Computed values

When CaAl2GeO6 (R-3) is calculated with r2SCAN, the m* of holes parallel to the (001) plane is 3.8 m0 and the hole effective mass along c is 2.3 m0. When Ag2CuTaTe4 (No. 111) is calculated with r2SCAN+rVV10, the m* of holes parallel to the (001) plane is 0.43 m0 and the hole effective mass along c is 2.3 m0. We ran r2SCAN on Sr4AlTaO8 (No. 65) and found that its hole effective mass along a is 0.91 m0, its effective mass of holes in the b direction is 2.0 m0 and its hole effective mass along c is 8.2 m0. We ran r2SCAN on Na3Mg2SbS6 (No. 12) and found that its hole effective mass along a is 0.86 m0, its effective mass of holes in the b direction is 1.0 m0 and its mh* (⊥ ab plane) is 6.7 m0. When BeCoSi2O6 (No. 72) is calculated with r2SCAN+U, the hole effective mass along a is 2.6 m0. We ran r2SCAN on anhydrite (calcium sulfate) (No. 63) and found that its hole effective mass along a is 2.0 m0, its effective mass of holes in the b direction is 4.4 m0 and its hole effective mass along c is 13 m0. When Ca7TaSi2N9 (No. 11) is calculated with r2SCAN, the effective mass of holes in the b direction is 0.69 m0, the mh* along [10−1] is 1.3 m0 and the hole effective mass along a direction 23° from [101] is 34 m0. When BaCaMgSbAs (No. 36) is calculated with r2SCAN+rVV10, the hole effective mass along c is 0.20 m0, the effective mass of holes in the b direction is 0.73 m0 and the hole effective mass along a is 1.3 m0. We ran r2SCAN+rVV10 on BaSnTe3 (No. 12) and found that its hole effective mass along a direction 4° from [101] is 0.37 m0, its effective mass of holes in the b direction is 0.95 m0 and its mh at 24° to [001] is 1.0 m0. We ran r2SCAN on La5Ge3N9 (No. 41) and found that its effective mass of holes in the b direction is 1.6 m0, its hole effective mass along c is 2.1 m0 and its hole effective mass along a is 2.5 m0. When thorium oxysulfide (ThOS) (No. 129) is calculated with r2SCAN, the m* of holes parallel to the (001) plane is 0.80 m0 and the hole effective mass along c is 0.98 m0. We ran r2SCAN on KPdHfF7 (No. 52) and found that its hole effective mass along c is 8.1 m0 and its hole effective mass along a is 13 m0. We ran r2SCAN on Li3TbY2S6 (No. 12) and found that its mh* (⊥ ab plane) is 0.45 m0, its hole effective mass along a is 2.3 m0 and its effective mass of holes in the b direction is 2.3 m0. When SrZn3(CO3)4 (No. 155) is calculated with r2SCAN, the m* of holes parallel to the (001) plane is 2.7 m0 and the hole effective mass along c is 7.7 m0. We ran r2SCAN+rVV10 on Ca6Se5 (No. 12) and found that its hole effective mass along a direction 2° from [101] is 1.5 m0, its hole effective mass along a direction 2° from [10−1] is 7.9 m0 and its effective mass of holes in the b direction is 8.8 m0. We ran r2SCAN on FrCu3O2 (No. 164) and found that its m* of holes parallel to the (001) plane is 0.81 m0 and its hole effective mass along c is 17 m0. When RbK2OBr (No. 123) is calculated with r2SCAN+rVV10, the m* of holes parallel to the (001) plane is 8.1 m0 and the hole effective mass along c is 0.48 m0. When C19H12N2O2 (No. 20) is calculated with r2SCAN+rVV10, the hole effective mass along a is 1.7 m0. When CsPb2IF4 (No. 123) is calculated with r2SCAN, the m* of holes parallel to the (001) plane is 0.61 m0. We ran r2SCAN+U on MgNiPuO6 (No. 15) and found that its hole eff. mass (24° from a) is 1.2 m0, its hole effective mass along a direction 4° from [101] is 5.8 m0 and its effective mass of holes in the b direction is 18 m0. When CsCaTiCl6 (No. 5) is calculated with r2SCAN+U+rVV10, the hole eff. mass (9° from a) is 8.4 m0, the effective mass of holes in the b direction is 30 m0 and the hole effective mass at 9° from the normal to the ab plane is 35 m0. We ran r2SCAN+rVV10 on Na2Tl3Br5 (No. 12) and found that its effective mass of holes in the b direction is 0.67 m0, its mh at 9° to [001] is 1.4 m0 and its hole effective mass at 9° from the a* axis is 2.7 m0. We ran r2SCAN+rVV10 on BaAg2Br4 (No. 122) and found that its m* of holes parallel to the (001) plane is 3.6 m0 and its hole effective mass along c is 1.5 m0. When La3MoO7 (Pmn21) is calculated with r2SCAN+U, the hole effective mass along a is 3.0 m0, the hole effective mass along c is 5.8 m0 and the effective mass of holes in the b direction is 7.5 m0.